Simulation summary

PBEsol, harmonic run on NaLaS4 (space group #125), element: Na finished: root-mean-square displacement of Na along one axis at 298 K by PBEsol = 0.167 Å